{"compound": "TiZn₂Si", "space_group": "P4/mmm, #123", "system": "(001) in-plane biaxial strain of +1%", "method": "r2SCAN", "density of electronic states g(E) within roughly 0.2 eV on either side of the Fermi level [states/eV per atom]": 0.276, "mean Fermi velocity ⟨vF⟩ [10⁵ m/s]": 6.656, "total energy per atom referenced to zero strain [meV atom⁻¹]": 2.457, "average in-plane stress (σxx + σyy)/2 (tensile > 0) [GPa]": 2.710}